Formula & Symmetry & Method & Result \\
\hline
Mg-Pt-Ga compound Mg$_3$Pt$_2$Ga$_4$ & #12 & BEEF-vdW & volume of the conventional unit cell (Z = 2) 315.0 Å³ \\
Sr$_2$NiSi$_2$ (strontium nickel silicide) & #11 & r2SCAN meta-GGA & unit-cell volume 256.3 Å³; number of formula units Z 2; volume per atom 25.63 Å³ \\
ZrNiSi2 & P4/nmm & r2SCAN meta-GGA & unit-cell volume (Z = 2) 121.5 Å³ \\
Li3MnH7 & Cm & r2SCAN meta-GGA & cell volume 157.7 Å³; number of atoms in the cell 22 \\
Ag3BiO4 & I-42m & r2SCAN meta-GGA & volume of the unit cell (Z = 2) 276.1 Å³; volume per atom 17.25 Å³ \\
Rh-Sn-Pb compound Rh$_2$Sn$_3$Pb & #42 & DFT (PBEsol) & unit cell volume 478.2 Å³; number of atoms in the cell 24; volume per atom 19.93 Å³ \\
CaLa2Ni2 & P2/m & HSEsol & volume of the unit cell (Z = 1) 130.2 Å³ \\
ordered InP$_{0.5}$As$_{0.5}$ & #115 & DFT (PBEsol) & unit cell volume 106.5 Å³; number of atoms in the cell 4 \\
In$_4$N$_2$PSb & #8 & rev-vdW-DF2 & cell volume V 369.1 Å³; number of formula units Z 2 \\
ScGeSe & #164 & r²SCAN+rVV10 & cell volume 139.4 Å³; number of formula units Z 2 \\
Heusler AlCrFe$_2$ & - & r2SCAN meta-GGA & conventional cell volume (Z = 4) 192.8 Å³ \\
NbSbO$_4$ & #33 & HSE06 hybrid DFT & unit cell volume (Z = 4) 329.5 Å³ \\
B19 AuCd & Pmma & HSE06 hybrid DFT & conventional cell volume 75.71 Å³; number of atoms in the cell 4 \\
magnesia & #216 & vdW-DF2 & unit cell volume 101.5 Å³; number of formula units Z 4 \\
LaPtGe (lanthanum platinum germanide) & #194 & DFT (PBEsol) & unit-cell volume (6 atoms) 133.3 Å³ \\
Na2LiMnH6 & Fm-3m & r2SCAN meta-GGA & volume of the conventional unit cell 371.2 Å³; number of atoms in the cell 40 \\
Zr2Ru6C & Fm-3m & r2SCAN meta-GGA & unit cell volume 509.8 Å³; number of atoms in the cell 36 \\
lanthanum indium oxide & #167 & MACE-MPA-0 (machine-learned potential) & volume of the conventional unit cell (hexagonal axes) 432.3 Å³; number of atoms in the cell 30; volume per atom 14.41 Å³ \\
Nb3Rh & Pm-3n & r2SCAN meta-GGA & unit cell volume 136.3 Å³; number of formula units Z 2; volume per atom 17.04 Å³ \\
EuIrGe$_3$ (europium iridium germanide) & #107 & optB88-vdW & unit cell volume (Z = 2) 201.6 Å³ \\
Li$_3$KH$_8$N$_4$ & #82 & PET-MAD-S 1.6 (machine-learned potential) & unit cell volume 337.8 Å³; number of formula units Z 2 \\
HfCrSi & Pnma & r2SCAN meta-GGA & volume of the unit cell (12 atoms) 190.0 Å³; volume per atom 15.83 Å³ \\
Co-Pt-Ni compound Co$_4$PtNi & #191 & PET-OMat-S (machine-learned potential) & volume of the unit cell 71.31 Å³; number of atoms in the cell 6 \\
ZrTi2Ta6 & C2/m & DFT (PBEsol) & unit cell volume 320.8 Å³; number of formula units Z 2 \\